{"formula": "MgAu2Ga", "sg": "P63/mmc, no. 194", "xc": "DFT (r2SCAN)", "volume of the unit cell (Z = 2) [Å³]": 144.4}
{"formula": "Ti6AuBi", "sg": "Pm-3, no. 200", "xc": "DFT (r2SCAN)", "volume of the unit cell [Å³]": 140.0, "number of formula units Z": 1, "volume per atom [Å³]": 17.50}
{"formula": "ReC4O4Cl", "sg": "P21/c, no. 14", "xc": "r²SCAN+rVV10", "volume of the unit cell [Å³]": 1281, "number of atoms in the cell": 80}
{"formula": "Zr2VCo2Cu", "sg": "P1, no. 1", "xc": "PET-OMat-S (machine-learned potential)", "volume of the unit cell [Å³]": 176.6, "number of formula units Z": 2}
{"formula": "Na2PdAs2", "sg": "Cmcm", "xc": "r²SCAN+rVV10", "volume of the unit cell [Å³]": 445.8, "number of atoms in the cell": 20}
{"formula": "ordered W0.5Mo0.5PAs", "sg": "Cm, no. 8", "xc": "PET-MAD-S 1.6 (machine-learned potential)", "volume of the unit cell (12 atoms) [Å³]": 192.6}
{"formula": "GaAlPSb", "sg": "R3m", "xc": "PET-MAD-S 1.6 (machine-learned potential)", "volume of the unit cell (hexagonal axes, 12 atoms) [Å³]": 293.8, "volume per atom [Å³]": 24.48}
{"formula": "CuFe5O8", "sg": "F-43m, no. 216", "xc": "r²SCAN+U", "volume of the unit cell (Z = 4) [Å³]": 599.8}
{"formula": "Pb2TiO4", "sg": "Fmm2, no. 42", "xc": "r²SCAN+rVV10", "volume of the unit cell (Z = 4) [Å³]": 401.0, "volume per atom [Å³]": 14.32}
{"formula": "TiCoB3", "sg": "Cmcm, no. 63", "xc": "DFT (r2SCAN)", "volume of the unit cell (Z = 4) [Å³]": 163.2}
{"formula": "RbCuCaS2", "sg": "Cmme, no. 67", "xc": "DFT (r2SCAN)", "volume of the unit cell [Å³]": 580.9, "number of atoms in the cell": 20, "volume per atom [Å³]": 29.05}
{"formula": "HfCoPt2Si4", "sg": "Pm, no. 6", "xc": "DFT-PBEsol", "volume of the unit cell [Å³]": 115.3, "number of formula units Z": 1}
{"formula": "NdCu2Ge2", "sg": "I4/mmm", "xc": "hybrid DFT (HSE06)", "volume of the unit cell [Å³]": 175.6, "number of atoms in the cell": 10}
{"formula": "Li2NiH4", "sg": "I4/mmm", "xc": "DFT (r2SCAN)", "volume of the unit cell [Å³]": 103.6, "number of formula units Z": 2}
{"formula": "BeSc2SiN4", "sg": "I-42m, no. 121", "xc": "hybrid DFT (HSE06)", "volume of the unit cell (Z = 2) [Å³]": 181.3, "volume per atom [Å³]": 11.33}
{"formula": "Ga2NAs", "sg": "P3m1", "xc": "DFT-PBEsol", "volume of the unit cell (Z = 1) [Å³]": 66.54, "volume per atom [Å³]": 16.63}
{"formula": "NbRuNiCu", "sg": "Pmmm, no. 47", "xc": "hybrid DFT (HSE06)", "volume of the unit cell (Z = 1) [Å³]": 52.50}
{"formula": "Nb2WCN2", "sg": "P-6m2, no. 187", "xc": "DFT-PBE", "volume of the unit cell [Å³]": 65.22, "number of formula units Z": 1}
{"formula": "HfZrNi2Sn2", "sg": "R3m, no. 160", "xc": "DFT (LDA)", "volume of the unit cell (hexagonal axes) [Å³]": 324.4, "number of formula units Z": 3, "volume per atom [Å³]": 18.02}
{"formula": "theta-TaN", "sg": "P-6m2, no. 187", "xc": "vdW-DF-cx", "volume of the unit cell (Z = 1) [Å³]": 21.46}
{"formula": "BaCaC4N4S4", "sg": "C2, no. 5", "xc": "DFT-PBEsol", "volume of the unit cell [Å³]": 531.9, "number of formula units Z": 2}
{"formula": "Nb2O5", "sg": "P21/m", "xc": "CHGNet 0.3.0+D3(BJ) (machine-learned potential)", "volume of the unit cell (14 atoms) [Å³]": 174.8}
{"formula": "Sn4SeTe3", "sg": "C2/m, no. 12", "xc": "DFT-PBEsol", "volume of the unit cell [Å³]": 474.2, "number of formula units Z": 2, "volume per atom [Å³]": 29.64}
{"formula": "GeAlAsSe", "sg": "P4/mmm, no. 123", "xc": "PET-OMAD-S (machine-learned potential)", "volume of the unit cell [Å³]": 77.77, "number of formula units Z": 1}